r²SCAN predicts that CuRh2Ge(111) surface in No. 225 (terminated by half a layer of Cu, with Rh beneath) has an outward displacement of the outermost Cu atoms relative to the slab centre of -0.05 Å.
r²SCAN predicts that AuAgF4(100) surface in No. 140 has an E_surf of 0.25 J/m².
r²SCAN predicts that CrAlMgO4 in No. 74 has a phonon mean-free-path at a normalised accumulated thermal conductivity of 0.5 at 300 K (Peierls–Boltzmann equation, r²SCAN) of 133.2 nm and a Γ_4ph/Γ_total of heat-carrying phonons at 300 K (r2SCAN, BTE) of 2.1 %.
SevenNet-l3i5 (machine-learned potential) predicts that Sn2YLa in No. 38 has an atomic volume of 30.1 A^3/atom.
r²SCAN gives Ba4PtO6 in R-3c a Ba phonon band center of 106 cm⁻¹, a Pt phonon band center of 174 cm⁻¹ and an O phonon band center of 351 cm⁻¹.
r2SCAN+U gives Ni9ZnO10 in No. 2 a mean on-site interatomic force constant (IFC) for Zn of 146 N/m, a mean on-site interatomic force constant (IFC) for Ni of 203 N/m and a mean on-site interatomic force constant (IFC) for O of 169 N/m.
r²SCAN gives Fe6GaAl in P4/mmm an aluminum 3p occupation number per atom of 2.6 and a centre of gravity of the occupied Al 3p states with respect to the Fermi energy of -3.94 eV.
r2SCAN and HSE06 gives InGd3O6 in No. 36 a total (electronic + ionic) dielectric constant of 15.7.
r²SCAN predicts that Al3Zn3Ti2 in No. 47 has a bulk elastic modulus of 116 GPa.
LDA (VWN) predicts that TiHfGe in No. 129 has a near-Fermi-level density of states (DOS, window half-width ≈ 0.4 eV) of 0.787 states/eV per atom.
r2SCAN+rVV10 predicts that Ba2HfAs3 in Cmcm (remark: metallic, and in good metals electrons carry most of the heat) has a Pugh ratio (K/G) of 1.95, a longitudinal wave velocity of 3.54 km s⁻¹, a shear-wave speed c_s of 1.95 km s⁻¹, an average sound velocity of 2.18 km s⁻¹, a T_D of 209 K and a glass limit of κ_lat of 0.43 W m⁻¹ K⁻¹.
HSE06+D3(BJ) gives NbHf2Se2Te4 in No. 156 (+1% strain applied along the [11-20] axis) an atomic volume of 25.2 A^3/atom.
r2SCAN+rVV10 predicts that C13H14N2O2S in P21 has a computed smallest valence-to-conduction band separation at the same k-point of 3.42 eV.
r2SCAN+U shifted to the HSE06 gap gives Cr2V2OF6 in Fd-3m a long-wavelength index of refraction of 1.77, a high-frequency dielectric constant of 3.13, a RI at 589 nm of 1.86, a direct absorption onset at α = 1 μm⁻¹ of 2.50 eV, a computed absorption onset relative to the band gap of 0.34 eV and a direct absorption onset at α = 10 μm⁻¹ of 3.10 eV.
r²SCAN gives Ni5AuAl4 in P4/mmm an avg. Bader charge (Ni) of -1.44 e, an avg. Bader charge (Au) of -0.39 e and an avg. Bader charge (Al) of 1.90 e.
r2SCAN+rVV10 gives HfTe4Br6 in No. 2 an avg. Bader charge (Hf) of 2.32 e, an avg. Bader charge (Te) of 0.33 e and an avg. Bader charge (Br) of -0.61 e.
GW (G0W0@r2SCAN) gives C6H8N2 in No. 14 a computed smallest direct gap of 5.588 eV.
r2SCAN with spin–orbit coupling gives CeCaNa2F8 in No. 119 a spin splitting of the valence band of 0.00 meV and a spin splitting of the conduction band of 1 meV.
HSE06 with spin–orbit coupling gives electrons in ZnIn2SnP4 in I-42m a peak τ-scaled power factor σS²/τ at 300 K under the constraint abs(S) ≥ 100 μV K⁻¹ of 1.2 ×10¹⁰ W/(m K² s) and a peak τ-scaled power factor σS²/τ at 600 K under the constraint abs(S) ≥ 100 μV K⁻¹ of 5.4 ×10¹⁰ W/(m K² s).
r²SCAN gives Ni3Al7 in Im-3m a ρ_calc of 4.22 g/cm3, an E_hull (compound itself excluded from the hull) of 34 meV per atom, a cohesive energy of 4.36 eV atom⁻¹ and a density of states at the Fermi level of 0.26 per eV per atom.
HSE gives Co7CaO12 in No. 204 (remark: not the ground state) a largest single-site spin moment (m_max) of 1.876 Bohr magnetons.
r²SCAN predicts that Zr5TiZn6 in Cmmm has an electronic DOS at the Fermi energy of 0.18 per eV per atom.
r2SCAN+rVV10 gives SnMgRb2Te4 in No. 121 an atomic volume of 35.7 A^3/atom.
GGA-PBEsol gives AgSr2LiO4 in No. 123 an atomic volume of 13.6 A^3/atom.
r²SCAN gives Zn8Ta3Hf in No. 156 a near-Fermi-level density of states (DOS, window half-width ≈ 0.4 eV) of 0.688 states/eV per atom.
HSE gives GdSr3Sb3 in No. 9 a computed smallest valence-to-conduction band separation at the same k-point of 1.26 eV and a computed band gap in the presence of spin-orbit coupling of 0.88 eV.
r2SCAN with HSE06 band edges gives an interstitial H atom in LaCN2Cl in No. 11 (Δμ at the growth limit of lowest defect ΔH_f) a formation energy (E_F = E_g/2) of 1.72 eV.
GGA-PBEsol predicts that LiSrBi in P63/mmc has a lowest Γ-point phonon frequency excluding acoustic modes (imaginary reported as negative) of 56.15 cm⁻¹, an absorption edge at α = 10 μm⁻¹ of 1.683 eV, a reflectance (589 nm) of 53.05 %, a RI at 589 nm of 5.421, an imaginary part of the refractive index at 589 nm of 2.225 and a RI at 193 nm of 0.753.
r²SCAN gives Au5Ag2Pt4 in No. 2 a computed band gap in the presence of spin-orbit coupling of 0.00 eV.
r²SCAN predicts that AgNi2Y2 in No. 127 has an electric field gradient V_zz at Y of 4.56 ×10²¹ V/m², an electric field gradient asymmetry η at the yttrium nucleus of 0.21, an electric field gradient V_zz at Ni of 4.88 ×10²¹ V/m², an electric field gradient asymmetry η at the nickel nucleus of 0.00, an abs(C_Q) for Ni of 19.1 MHz and a highest NQR transition frequency for Ni of 9.56 MHz.
r²SCAN predicts that V2TiSe4 in No. 12 has a mean on-site interatomic force constant (IFC) for Ti of 112 N/m, a mean on-site interatomic force constant (IFC) for V of 125 N/m and a mean on-site interatomic force constant (IFC) for Se of 125 N/m.
r²SCAN predicts that Rh5CsS8 in No. 12 has an E above hull of 0.0 meV per atom, a cohesive energy of 4.39 eV atom⁻¹ and a ρ_calc of 5.60 g/cm3.